Simulation summary

Calculations on BaNi2P2 (space group I4/mmm) with r2SCAN+rVV10 yield a crystallographic density D_x of 5.81 g/cc, an atomisation energy per atom of 4.72 eV per atom and an electronic DOS g(E_F) of 0.66 per eV per atom. With r²SCAN, we obtain for GdTi2Ni3Sn3 (space group P3m1) a crystallographic density D_x of 7.68 g/cc, an E_compound − E_competing phases of 41 meV per atom, an atomisation energy per atom of 4.69 eV per atom and an electronic DOS g(E_F) of 0.45 per eV per atom.